Calculated properties

compound  symmetry  system  functional  remark  defect formation energy [eV]
AuPt2Sc3  P4/mmm  neutral vacancy on the platinum sublattice, 24-atom cell, μ_i = μ_i(pure element)  r2SCAN meta-GGA  -  2.67
BNbSe  R-3m  neutral vacancy on the selenium sublattice, 24-atom cell, μ_i = μ_i(pure element)  SCAN+rVV10  doubtful: it includes the strain energy of another functional's geometry  2.45
AgIn2MnSe4  I-42m  neutral vacancy on the indium sublattice, 32-atom cell, μ_i = μ_i(pure element)  r2SCAN meta-GGA  -  -0.51
Al2Ni2Zn  P-3m1  neutral vacancy on the aluminum sublattice, 30-atom cell, μ_i = μ_i(pure element)  DFT (PBEsol)  -  3.19
Cd2MgTe3  P3m1  neutral vacancy on the cadmium sublattice (site 4 of 4), 36-atom cell, μ_i = μ_i(pure element)  MS1  doubtful: it includes the strain energy of another functional's geometry  2.94
In7GaPAs7  P1  neutral As vacancy (site 3 of 7), 32-atom cell, from the pure elements  HSE06 hybrid DFT  doubtful: it includes the strain energy of another functional's geometry  2.78
A15 Mo3Ga  Pm-3n  neutral Mo vacancy, Mo-rich  r2SCAN meta-GGA  -  3.05
ordered ZnS0.375Se0.375Te0.25  P3m1  neutral selenium-on-tellurium antisite defect (site 1 of 2), 48-atom cell, μ_i = μ_i(pure element)  r2SCAN+D3(BJ)  -  -0.89